First-principles data

Crystal	Space group	Method	Volume of the unit cell [Å³]	Number of atoms in the cell
TiPt4Al3	P4/mmm, No. 123	r2SCAN meta-GGA	118.3	8